First-principles data

When a MoS₂/MoO₃ heterobilayer is calculated with r²SCAN+rVV10 (remark: unreliable, as it has next to no gap), the interface binding energy is 11.41 meV/Å^2.
When HfSe2 on Mo0.25W0.75Te2 is calculated with r²SCAN+rVV10 (remark: unreliable, as it has next to no gap), the interface binding energy is 15.6 meV/Å^2, the interlayer separation is 3.65 angstrom and the interlayer dipole step is 0.137 eV.
We ran r²SCAN+rVV10 on a BiOI/GaGeTe heterobilayer and found that its interface binding energy is 11.82 meV/Å^2 and its interlayer separation is 3.831 angstrom.
We ran r²SCAN+rVV10 on a SrFI/MoSSe heterobilayer and found that its interface binding energy is 12.0 meV/Å^2, its interlayer separation is 3.71 angstrom and its interlayer dipole step is -0.0811 eV.